{"formula": "Hf2 N1 Zn1(150)", "sg": "#63", "xc": "r²SCAN", "γ_surf [J/m²]": 1.75}
{"formula": "Cu5Au4Zn", "sg": "C2/m", "xc": "r²SCAN", "interband part of Im ε(ω) at a photon energy of 3 eV": 7.9, "interband part of Im ε(ω) at a photon energy of 5 eV": 4.8}
{"formula": "ScHfPt4Ga2", "sg": "P-6m2", "xc": "r²SCAN", "E_f [eV/atom]": -1.09}
{"formula": "Co4 Mn3 Si1", "sg": "#229", "xc": "r²SCAN", "rigidity modulus [GPa]": 128, "Young's modulus E [GPa]": 321}
{"formula": "orthorhombic perovskite CaVO3", "case": "double counting: following, kelvin: 600", "xc": "PBEsol+DMFT at 600 K", "magnetic-ion PDOS normalized to the total DOS at the poorer DMFT gap edge (0 when the gap is absent or determined by a wide band) [%]": 0.00}
{"formula": "C20H18N4O15P2V4", "sg": "#2", "xc": "r²SCAN+rVV10", "zz component of the P electric-field-gradient tensor in its principal axis system [×10²¹ V/m²]": -3.21, "EFG asymmetry parameter η at the P site": 0.78}
{"formula": "Au1 Ga3 Nb2", "sg": "#194", "xc": "r²SCAN", "lightness (L*)": 78, "CIELAB a* (+ red, − green)": -2, "b* coordinate in CIELAB colour space": 4, "C* value in CIELAB color space": 4}
{"formula": "Ag1 Ba1 F1 Se1", "sg": "#129", "case": "N-for-Se substitution (N_Se)", "xc": "r²SCAN with HSE06 band edges", "emission FWHM at 300 K for hole capture in charge state -1 [eV]": 0.45}
{"formula": "B2 La3 N5", "sg": "#14", "xc": "r²SCAN", "K0 [GPa]": 131}
{"formula": "2H-WS2", "sg": "P63/mmc", "case": "C on S's site next to a vacancy of S", "xc": "HSE06", "(0/-) defect level above the top of the valence band [eV]": 1.04, "(0/-) defect level below the bottom of the conduction band [eV]": 0.46}
{"formula": "Se1 Te1", "sg": "#1", "xc": "PBEsol", "lattice parameter a [Å]": 4.112, "length of lattice vector b [Å]": 4.146, "c [Å]": 11.09, "density [g cm⁻³]": 6.248, "mean nearest-neighbour (NN) spacing [Å]": 2.615, "shortest interatomic distance involving Te [Å]": 2.659}
{"formula": "AgCN2H3 (2L)", "xc": "r²SCAN+rVV10", "remark": "this method failed a lab check: normal stiffness", "normal interface stiffness (Knn) [GPa/nm]": 99.9}